Simulation summary

[DFT-r2SCAN] Ti4PdSi (P4/mcc): plasma frequency = 1.89 eV, v_F,rms = 1.91 ×10⁵ m/s, bulk resistivity × electron mean free path = 28.7 ×10⁻¹⁶ Ω m², lowest plasma frequency ω_p = 1.73 eV, ω_p,max = 2.17 eV, electrical resistivity times electron mean free path (ρ·λ) for transport along the best axis = 23.2 ×10⁻¹⁶ Ω m²
[DFT-r2SCAN] Zn3Ni6Mn (P2_1/m): plasma frequency = 4.47 eV, v_F,rms = 4.27 ×10⁵ m/s, bulk resistivity × electron mean free path = 13.1 ×10⁻¹⁶ Ω m², lowest plasma frequency ω_p = 4.05 eV, ω_p,max = 4.87 eV, electrical resistivity times electron mean free path (ρ·λ) for transport along the best axis = 11.8 ×10⁻¹⁶ Ω m²
[DFT-r2SCAN] Cu2SBr2 (C2/m): plasma frequency = 1.47 eV, v_F,rms = 1.91 ×10⁵ m/s, bulk resistivity × electron mean free path = 46.0 ×10⁻¹⁶ Ω m², lowest plasma frequency ω_p = 1.11 eV, ω_p,max = 1.81 eV, electrical resistivity times electron mean free path (ρ·λ) for transport along the best axis = 25.4 ×10⁻¹⁶ Ω m²
[DFT-r2SCAN] Au2In (Cmc21): plasma frequency = 6.76 eV, v_F,rms = 11.5 ×10⁵ m/s, bulk resistivity × electron mean free path = 13.5 ×10⁻¹⁶ Ω m², lowest plasma frequency ω_p = 5.77 eV, ω_p,max = 7.41 eV, electrical resistivity times electron mean free path (ρ·λ) for transport along the best axis = 12.0 ×10⁻¹⁶ Ω m²
[DFT-r2SCAN] Zn3PtSr3 (C2/m): plasma frequency = 2.98 eV, v_F,rms = 3.87 ×10⁵ m/s, bulk resistivity × electron mean free path = 24.8 ×10⁻¹⁶ Ω m², lowest plasma frequency ω_p = 2.23 eV, ω_p,max = 3.49 eV, electrical resistivity times electron mean free path (ρ·λ) for transport along the best axis = 19.0 ×10⁻¹⁶ Ω m²
[DFT-r2SCAN] Ta2RuPt6 (C2/m): plasma frequency = 3.64 eV, v_F,rms = 3.77 ×10⁵ m/s, bulk resistivity × electron mean free path = 15.2 ×10⁻¹⁶ Ω m², lowest plasma frequency ω_p = 3.37 eV, ω_p,max = 3.84 eV, electrical resistivity times electron mean free path (ρ·λ) for transport along the best axis = 14.0 ×10⁻¹⁶ Ω m²
[DFT-r2SCAN] AlMnTa (Imma): plasma frequency = 1.94 eV, v_F,rms = 3.07 ×10⁵ m/s, bulk resistivity × electron mean free path = 42.2 ×10⁻¹⁶ Ω m², lowest plasma frequency ω_p = 1.79 eV, ω_p,max = 2.06 eV, electrical resistivity times electron mean free path (ρ·λ) for transport along the best axis = 37.2 ×10⁻¹⁶ Ω m²
[DFT-r2SCAN] Zn3Au2Y2 (C2/m): plasma frequency = 4.11 eV, v_F,rms = 5.51 ×10⁵ m/s, bulk resistivity × electron mean free path = 17.7 ×10⁻¹⁶ Ω m², lowest plasma frequency ω_p = 3.24 eV, ω_p,max = 4.87 eV, electrical resistivity times electron mean free path (ρ·λ) for transport along the best axis = 13.5 ×10⁻¹⁶ Ω m²
[DFT-r2SCAN] Hf4CP2N (P-3m1): plasma frequency = 3.94 eV, v_F,rms = 5.20 ×10⁵ m/s, bulk resistivity × electron mean free path = 17.1 ×10⁻¹⁶ Ω m², lowest plasma frequency ω_p = 2.61 eV, ω_p,max = 4.47 eV, electrical resistivity times electron mean free path (ρ·λ) for transport along the best axis = 13.7 ×10⁻¹⁶ Ω m²
[DFT-r2SCAN] InPtAu2 (P4/mmm): plasma frequency = 6.61 eV, v_F,rms = 7.56 ×10⁵ m/s, bulk resistivity × electron mean free path = 9.70 ×10⁻¹⁶ Ω m², lowest plasma frequency ω_p = 5.57 eV, ω_p,max = 7.08 eV, electrical resistivity times electron mean free path (ρ·λ) for transport along the best axis = 9.34 ×10⁻¹⁶ Ω m²
[DFT-r2SCAN] ordered V3W1.5Mo0.5 (P2_1/m): plasma frequency = 5.21 eV, v_F,rms = 4.16 ×10⁵ m/s, bulk resistivity × electron mean free path = 8.70 ×10⁻¹⁶ Ω m², lowest plasma frequency ω_p = 4.80 eV, ω_p,max = 5.47 eV, electrical resistivity times electron mean free path (ρ·λ) for transport along the best axis = 7.92 ×10⁻¹⁶ Ω m²
[DFT-r2SCAN] Ni12MoGe3 (P4/mmm): plasma frequency = 2.37 eV, v_F,rms = 2.03 ×10⁵ m/s, bulk resistivity × electron mean free path = 19.4 ×10⁻¹⁶ Ω m², lowest plasma frequency ω_p = 1.43 eV, ω_p,max = 2.72 eV, electrical resistivity times electron mean free path (ρ·λ) for transport along the best axis = 14.7 ×10⁻¹⁶ Ω m²